Calculated properties

DFT (r2SCAN) run on orthorhombic CaAu2(011) surface in #74, top layer CaAu, then Au finished: work function Φ = 3.29 eV
DFT (r2SCAN) run on monoclinic Ba4Sn2O(010) surface in #11, top layer a half layer of Ba, then Ba2Sn2O and 2 Ba finished: work function Φ = 1.80 eV
DFT (r2SCAN) run on cubic Rh2CuGe(100) surface in #225, top layer CuGe, then 2 Rh finished: work function Φ = 3.76 eV
HISS run on tetragonal Y5Bi4Se(100) surface in #87, slab thickness = 4.8 Å finished: work function Φ = 3.57 eV